When In4N3As in P3m1 is calculated with PBE, the conventional cell volume is 152.5 Å³ and the number of atoms in the cell is 8.

When SrCr2Sb2 in P-3m1 is calculated with PET-OMat-S (machine-learned potential), the conventional cell volume (Z = 1) is 141.0 Å³.

We ran r²SCAN+rVV10 on the cesium magnesium phosphide CsMgP in #129 and found that its conventional cell volume (6 atoms) is 170.4 Å³.

When the scandium sulfide ScS2 in #62 is calculated with r²SCAN, the conventional cell volume is 524.6 Å³ and the number of formula units Z is 8.